a-Si$_{23}$As$_{11}$Te$_{8}$Se$_{58}$ was studied in r²SCAN+rVV10 (remark: a learned potential made the glass), where its vibrational entropy at 300 K equals 4.53 k_B per atom and its zero-point energy per atom equals 35.0 meV atom⁻¹.

Fe$_{67}$B$_{17}$P$_{16}$ metallic glass was studied in DFT (r2SCAN) (remark: a learned potential made the glass), where its vibrational entropy at 300 K equals 2.97 k_B per atom and its zero-point energy per atom equals 49.7 meV atom⁻¹.

Within r²SCAN+rVV10, a-(Ga$_{2}$O$_{3}$)$_{0.905}$(MgO)$_{0.095}$ (remark: a learned potential made the glass) is found to have a vibrational entropy at 300 K of 2.27 k_B per atom and a zero-point energy per atom of 71.5 meV atom⁻¹.

Within r²SCAN+rVV10, amorphous Zn46Ga32Sn22 oxide (remark: a learned potential made the glass) is found to have a vibrational entropy at 300 K of 2.54 k_B per atom and a zero-point energy per atom of 64.9 meV atom⁻¹.

amorphous Hf63Si37 oxide was studied in r²SCAN+rVV10 (remark: a learned potential made the glass), where its vibrational entropy at 300 K equals 2.18 k_B per atom and its zero-point energy per atom equals 81.0 meV atom⁻¹.

a-W$_{50}$Ta$_{10}$B$_{40}$ (at.%) was studied in DFT (r2SCAN) (remark: a learned potential made the glass), where its vibrational entropy at 300 K equals 3.01 k_B per atom and its zero-point energy per atom equals 58.5 meV atom⁻¹.

a-(La$_{2}$O$_{3}$)$_{0.388}$(Al$_{2}$O$_{3}$)$_{0.336}$(HfO$_{2}$)$_{0.276}$ was studied in r²SCAN+rVV10 (remark: a learned potential made the glass), where its vibrational entropy at 300 K equals 2.49 k_B per atom and its zero-point energy per atom equals 68.1 meV atom⁻¹.

Within DFT (r2SCAN), Ni$_{61}$Au$_{22}$B$_{17}$ metallic glass (remark: a learned potential made the glass; the alloy has partly unmixed) is found to have a vibrational entropy at 300 K of 3.75 k_B per atom and a zero-point energy per atom of 40.9 meV atom⁻¹.

Within r²SCAN+rVV10, a-As$_{40}$Te$_{42}$Se$_{18}$ (remark: a learned potential made the glass) is found to have a vibrational entropy at 300 K of 5.47 k_B per atom and a zero-point energy per atom of 22.3 meV atom⁻¹.

amorphous Sb28Ge10Se42S20 was studied in r²SCAN+rVV10 (remark: a learned potential made the glass), where its vibrational entropy at 300 K equals 4.91 k_B per atom and its zero-point energy per atom equals 27.7 meV atom⁻¹.

Within DFT (r2SCAN), Fe$_{65}$Cr$_{9}$B$_{26}$ metallic glass (remark: a learned potential made the glass) is found to have a vibrational entropy at 300 K of 2.83 k_B per atom and a zero-point energy per atom of 52.9 meV atom⁻¹.

Within r²SCAN+rVV10, a-(ZnO)$_{0.52}$(SiO$_{2}$)$_{0.3}$(WO$_{3}$)$_{0.18}$ (remark: a learned potential made the glass) is found to have a vibrational entropy at 300 K of 2.42 k_B per atom and a zero-point energy per atom of 78.2 meV atom⁻¹.